Q: What does r²SCAN+rVV10 give for half-Heusler TiIrSb (No. 216)?
A: The net moment per formula unit is 0.00 μB.

Task: estimate the r2SCAN result for La2GdAcO6 (P21) (remark: the magnetic order is undecided).
Answer: net moment per formula unit 7.0 μB

Task: estimate the r2SCAN result for TaMoC (No. 157).
Answer: net moment per formula unit 0.00 μB

Task: estimate the BEEF-vdW result for NiAu$_2$F$_8$ (No. 12) (remark: another spin order may be lower).
Answer: net moment per formula unit 2.00 μB